Crystal & Symmetry & Case & Theory & Remark & Formation energy from the elements [eV/atom] & measured \\
\hline
Cs2Zr2O5 & #12 & - & r2SCAN & - & -3.0 & - \\
vanadium(II) oxide & #156 & - & r2SCAN+U & - & -2.1 & VO (face-centred cubic, Fm-3m): formation enthalpy = -431.8 kJ/mol (298 K) \\
WTiC2 & Pmm2 & - & PBE & doubtful: it includes the strain energy of another functional's geometry & -0.1 & - \\
Lu2Al & #62 & - & r2SCAN+rVV10 & - & -0.3 & - \\
SbI3Cl6 & #12 & - & HSEsol & - & -0.5 & - \\
thallium tantalum selenide & #217 & - & r2SCAN & - & -0.7 & - \\
RbClF4 & I4/mcm & - & r2SCAN & - & -1.5 & - \\
WBS & P-3m1 & - & r2SCAN+rVV10 & - & -0.5 & - \\
Hf6Co8Be15 & #225 & - & r2SCAN & - & -0.3 & - \\
LaSbF6 & #38 & - & r2SCAN+rVV10 & - & -3.5 & - \\
BaSrZnF6 & #107 & - & r2SCAN & - & -3.6 & - \\
Ce(NH2)N & P21 & no spin & r2SCAN+rVV10 & - & -0.9 & - \\